Simulation summary

NaPbO(AsO4) (space group C2/c) by r2SCAN meta-GGA -> energy above hull 10 meV/atom, cohesive energy 4.04 eV/atom, density 5.84 g/cm³, formation energy with spin-orbit coupling -1.381 eV/atom
Sr3SnCl8 (space group I4/mmm) by r²SCAN+rVV10 -> energy above hull 25 meV/atom, cohesive energy 4.13 eV/atom, density 3.32 g/cm³, formation energy with spin-orbit coupling -2.477 eV/atom
NaErO2 (space group R-3m) by r2SCAN meta-GGA (remark: 4f levels left out) -> energy above hull 6 meV/atom, density 6.90 g/cm³
Cs2RbSn2I7 (space group I4/mmm) by r²SCAN+rVV10 -> energy above hull 46 meV/atom, cohesive energy 2.76 eV/atom, density 4.20 g/cm³, formation energy with spin-orbit coupling -1.116 eV/atom
KHoIn2I6 (space group R3) by r²SCAN+rVV10 (remark: 4f levels left out) -> energy above hull 54 meV/atom, density 4.50 g/cm³, formation energy with spin-orbit coupling -1.121 eV/atom
Ca5In2As6 (space group Pbam) by r²SCAN+rVV10 -> energy above hull 0.0 meV/atom, cohesive energy 3.79 eV/atom, density 4.49 g/cm³
Rb3Ag2UCl9 (space group C2/m) by r²SCAN+U -> energy above hull 29 meV/atom, density 3.74 g/cm³
C6S4I4 (space group P-1) by r²SCAN+rVV10 -> energy above hull 459 meV/atom, cohesive energy 4.14 eV/atom, density 3.50 g/cm³, formation energy with spin-orbit coupling 0.463 eV/atom